First-principles data

r2SCAN meta-GGA gives Gd₃Ni₈Al (P6₃/mmc) an average Bader volume of Gd of 16.4 Å^3, an average Bader volume of Ni of 14.7 Å^3 and an average Bader volume of Al of 9.6 Å^3.
r2SCAN meta-GGA gives K3CdB5O10 (P21/c) an average Bader volume of K of 19.9 Å^3, an average Bader volume of Cd of 16.1 Å^3, an average Bader volume of B of 1.6 Å^3 and an average Bader volume of O of 16.8 Å^3.
r2SCAN+rVV10 gives Bi3SnS6 (P21/m) an average Bader volume of Bi of 22.3 Å^3, an average Bader volume of Sn of 20.9 Å^3 and an average Bader volume of S of 28.3 Å^3.
r2SCAN meta-GGA predicts that CaLaAgS3 (Pnma) has an average Bader volume of Ag of 19.8 Å^3, an average Bader volume of Ca of 14.2 Å^3, an average Bader volume of La of 21.1 Å^3 and an average Bader volume of S of 27.8 Å^3.
r2SCAN+rVV10 gives C₁₂H₆O₂S₂ (P2₁/c) an average Bader volume of C of 10.7 Å^3, an average Bader volume of H of 6.3 Å^3, an average Bader volume of O of 14.9 Å^3 and an average Bader volume of S of 22.1 Å^3.
r2SCAN meta-GGA gives Ta2CAs (P63/mmc) an average Bader volume of Ta of 12.5 Å^3, an average Bader volume of C of 11.8 Å^3 and an average Bader volume of As of 20.1 Å^3.
r2SCAN meta-GGA gives ScTaFeCo (F4̄3m) an average Bader volume of Sc of 9.7 Å^3, an average Bader volume of Ta of 16.4 Å^3, an average Bader volume of Fe of 16.3 Å^3 and an average Bader volume of Co of 16.2 Å^3.
r2SCAN+rVV10 gives PdSiSe3 (C2/m) an average Bader volume of Pd of 19.7 Å^3, an average Bader volume of Si of 8.7 Å^3 and an average Bader volume of Se of 30.3 Å^3.
r2SCAN meta-GGA gives Ti₂V₁₁ (R3̄m) an average Bader volume of Ti of 12.8 Å^3 and an average Bader volume of V of 14.5 Å^3.
r2SCAN meta-GGA predicts that PuNiGa (P6̄2m) has an average Bader volume of Pu of 20.4 Å^3, an average Bader volume of Ni of 15.7 Å^3 and an average Bader volume of Ga of 16.6 Å^3.
r2SCAN+U predicts that CuMnSbO₆ (P4₂nm) has an average Bader volume of Cu of 7.5 Å^3, an average Bader volume of Mn of 6.7 Å^3, an average Bader volume of Sb of 8.8 Å^3 and an average Bader volume of O of 11.4 Å^3.
r2SCAN meta-GGA gives LaSeF (P6̄m2) an average Bader volume of La of 19.7 Å^3, an average Bader volume of Se of 32.4 Å^3 and an average Bader volume of F of 12.2 Å^3.